Calculated properties

magnesium titanate (MgTiO3) [R-3c] was studied in HSE06, where its unit-cell volume (hexagonal axes, 30 atoms) equals 304.1 Å³.
Nb2Ag [P4/nmm] was studied in optPBE-vdW, where its unit-cell volume (Z = 2) equals 108.7 Å³.
Within rev-vdW-DF2, InSbO3 [R-3] is found to have a unit-cell volume (hexagonal axes, Z = 6) of 503.5 Å³ and a volume per atom of 16.78 Å³.
copper gallium sulfide (CuGaS2) [Cc] was studied in LDA, where its unit-cell volume (Z = 4) equals 287.7 Å³.
TlGa3Al2N6 [P3m1] was studied in HISS, where its unit-cell volume (12 atoms) equals 139.9 Å³ and its volume per atom equals 11.66 Å³.
w-boron arsenide was studied in LDA, where its unit-cell volume (4 atoms) equals 53.47 Å³ and its volume per atom equals 13.37 Å³.
ZrTi2O3 [P-62m] was studied in r²SCAN+rVV10, where its unit-cell volume (Z = 1) equals 65.40 Å³.
SrNiSn2Si [I4mm] was studied in MS1, where its unit-cell volume (Z = 2) equals 218.6 Å³.
Al2CrTeO8 [Cmmm] was studied in r2SCAN, where its unit-cell volume (24 atoms) equals 230.7 Å³.
Within r²SCAN+SOC, Sc2Zn [Cmcm] is found to have a unit-cell volume (Z = 4) of 245.6 Å³.
Within r²SCAN+U+rVV10, TlCuPdCl5 [C2/c] is found to have a unit-cell volume of 777.9 Å³, a number of formula units Z of 4 and a volume per atom of 24.31 Å³.
Within EAM (force field), L12 NiAu3 [Pm-3m] is found to have a unit-cell volume (Z = 1) of 62.37 Å³ and a volume per atom of 15.59 Å³.
Within r2SCAN, potassium tantalate (KTaO3) [R-3] is found to have a unit-cell volume (hexagonal axes, 30 atoms) of 456.3 Å³.
Within r2SCAN, V3Mo4 [R-3] is found to have a unit-cell volume (hexagonal axes, Z = 6) of 610.8 Å³.
Within optB88-vdW, LiTaTe2 [P63/mmc] is found to have a unit-cell volume (Z = 2) of 183.4 Å³.
Within r2SCAN, FeRu [Pm-3m] (remark: not the ground state; doubtful) is found to have a unit-cell volume (Z = 1) of 26.45 Å³ and a volume per atom of 13.23 Å³.